r²SCAN predicts that orthorhombic RbLuCdF6 in Imma has a unit cell volume (Z = 4) of 738.4 Å³ and a volume per atom of 20.51 Å³.
LDA gives spinel Si3N4 a unit cell volume of 455.0 Å³ and a number of atoms in the cell of 56.
r2SCAN+U predicts that Mg2SnVO6 in P1 has a unit-cell volume of 105.0 Å³ and a number of atoms in the cell of 10.
PET-OMat-S (machine-learned potential) predicts that orthorhombic Zr2VRu3Si3 in Amm2 has a unit cell volume of 274.9 Å³ and a number of atoms in the cell of 18.